Calculations on cubic perovskite CaSnO3 with PET-OMat-S (machine-learned potential) yield a cell volume V of 67.28 Å³ and a number of atoms in the cell of 5.
With HSE, we obtain for Ag2 Al1 Br6 Cl2 Ga1 [P1, No. 1] (remark: doubtful: the cell may not be fully relaxed) a cell volume V of 419.8 Å³ and a number of formula units Z of 1.
Calculations on C1 Si1 [Cm, No. 8] with r²SCAN yield a cell volume V of 271.3 Å³ and a number of formula units Z of 12.
Calculations on Co1 Ni1 O3 [R-3, No. 148] with r²SCAN+U yield a cell volume V (hexagonal axes, 30 atoms) of 265.8 Å³ and a volume per atom of 8.860 Å³.
With r²SCAN50, we obtain for In2Al5P3Sb4 [R3m] a cell volume V (hexagonal axes, Z = 3) of 1098 Å³.
Calculations on Mg3 Mo1 N4 [C2/m, No. 12] with r²SCAN yield a cell volume V of 333.8 Å³ and a number of atoms in the cell of 32.
Calculations on Cd2 Fe1 Hg1 Te4 [Pmm2, No. 25] with GGA-PBEsol yield a cell volume V (Z = 1) of 255.1 Å³.
Calculations on Ga1 Hg3 Sr1 [I4mm, No. 107] with SG4 yield a cell volume V (Z = 2) of 246.6 Å³ and a volume per atom of 24.66 Å³.
Calculations on H6 K2 Ti1 [P-62m, No. 189] with r²SCAN yield a cell volume V of 102.5 Å³, a number of atoms in the cell of 9 and a volume per atom of 11.39 Å³.
Calculations on Cd1 In1 Ni1 Pd1 [F-43m, No. 216] with r²SCAN yield a cell volume V of 257.9 Å³, a number of formula units Z of 4 and a volume per atom of 16.12 Å³.
Calculations on C8H10S4 [P21, No. 4] with r²SCAN+D3(BJ)-ATM yield a cell volume V (44 atoms) of 504.4 Å³ and a volume per atom of 11.46 Å³.
Calculations on Au1 I1 Te1 [P21/c, No. 14] with r²SCAN+rVV10 yield a cell volume V of 406.3 Å³ and a number of formula units Z of 4.